Computed values

At the rev-vdW-DF2 level, ScZr4In (Cmmm) shows a density of states within about 0.2 eV of the Fermi level of 1.199 states/eV per atom.

At the HSE06 hybrid DFT level, YZnInS3 (Cmcm) shows a calculated least direct gap of 2.69 eV and a calculated band gap with spin-orbit coupling of 2.57 eV.

At the HSE06 hybrid DFT level, CdHg4S2Se3 (Cm) shows a calculated band gap of 0.3 eV.

According to r2SCAN+rVV10, Zn2(O2)F4 (C2/m, No. 12) has a field gradient Vzz (Zn) of 4.07 ×10²¹ V/m², a field gradient's asymmetry (Zn) of 0.03, a quadrupole coupling size (Zn) of 12.0 MHz, a highest NQR line (Zn) of 3.60 MHz, a field gradient Vzz (O) of 14.3 ×10²¹ V/m² and a field gradient's asymmetry (O) of 0.02.

At the r2SCAN+rVV10 level, HgCdTe2(112) [zincblende (110)] on top of hexagonal MoTe2(0001) shows a work of separation of 0.208 J/m², a shortest distance across of 3.64 Å and an interface dipole of -0.00548 eV.

According to r2SCAN+U, copper cobalt oxide (Cu2CoO4) (Fd-3m, No. 227) has a net moment of 0.1 μB per atom.

According to r2SCAN meta-GGA, TaVAl2 intermetallic (P4/mmm, No. 123) has a log moment slope with log volume of 3.40 and a hydrostatic bulk modulus of 152 GPa.

According to the study of adsorption in HSE06 (starting from r2SCAN's structures), a Ruddlesden-Popper Sr3Fe2O6(001) slab has an adsorption energy of H2O by HSE06 of -0.71 eV, an adsorption energy of NH3 by HSE06 of -0.51 eV and an adsorption energy of H2O less that of NH3 by HSE06 of -0.20 eV.

According to DFT (PBEsol), Cd2PbS2Se (P1) has a lowest optical phonon at the zone centre (negative if imaginary) of 31.97 cm⁻¹.

At the r2SCAN meta-GGA level, magnesium cobalt germanide (MgCo4Ge6) (I-42m, No. 121) shows a mean interband ε2 from 800 to 2500 nm of 17.

According to r2SCAN with HSE06 band edges, the point defect B_Si in Ga2SiSe (I-42d, No. 122) has a transition level above valence band (0/-1) of 0.03 eV and a transition level below conduction band (0/-1) of 1.72 eV.

At the r2SCAN+rVV10 level, P31c Si3N4(10-10) on Pnma CsPbBr3(010) shows a work of separation of 1.25 J/m², a shortest distance across of 2.20 Å and an interface dipole of -1.36 eV.